First-principles data

Q: What does r²SCAN give for tetragonal Cr₃Mn₂N [P4₁, no. 76]?
A: The net moment per formula unit is 0.00 μB.

Q: What does r2SCANh give for wurtzite magnesium telluride?
A: The net moment per formula unit is 0.00 μB.

Q: What does PBE+U give for orthorhombic Ca₄Fe₂O₇ [Cmce, no. 64]?
A: The net moment per formula unit is 0.00 μB.

Q: What does GGA-PBEsol give for LiFe2Tl [P63/mmc] (remark: another spin order may be lower)?
A: The net moment per formula unit is 4.68 μB.

Task: estimate the GGA-PBE result for tetragonal EuNi₄B₄ [P4₂/n, no. 86].
Answer: net moment per formula unit 0.00 μB

Task: estimate the r²SCAN result for rhombohedral FeNi [R-3m, no. 166].
Answer: net moment per formula unit 3.48 μB

Q: What does r²SCAN give for cubic Bi₃In₅O₁₂ [Ia-3d, no. 230]?
A: The net moment per formula unit is 0.00 μB.

Task: estimate the r²SCAN result for trigonal Ge₃N₄ (germanium nitride) [P3m1, no. 156].
Answer: net moment per formula unit 0.00 μB

Q: What does r²SCAN give for trigonal YbZrOs₄ [P-3m1, no. 164]?
A: The net moment per formula unit is 0.00 μB.

Q: What does HSE06 give for rhombohedral BeAlPTe [R3m, no. 160]?
A: The net moment per formula unit is 0.00 μB.

Task: estimate the HSE06 result for monoclinic Sr₃Co₂O₆ [C2/m, no. 12] (remark: the magnetic order is undecided).
Answer: net moment per formula unit 0.00 μB

Q: What does r2SCANh give for monoclinic MnIn₁₇Al₁₈P₃₆ [Pm, no. 6] (remark: the magnetic order is undecided)?
A: The net moment per formula unit is 4.00 μB.

Q: What does vdW-DF3-opt2 give for orthorhombic TiTe₅ [Cmcm, no. 63]?
A: The net moment per formula unit is 0.00 μB.

Q: What does r2SCAN+D4 give for orthorhombic AuSbTe [Pca2₁, no. 29]?
A: The net moment per formula unit is 0.00 μB.

Task: estimate the r²SCAN result for hexagonal CoCu [P6₃/mmc, no. 194] (remark: another spin order may be lower).
Answer: net moment per formula unit 1.80 μB

Task: estimate the r²SCAN result for hexagonal Na₂Rh₉Tl₂Pb₆ [P6/mmm, no. 191].
Answer: net moment per formula unit 0.00 μB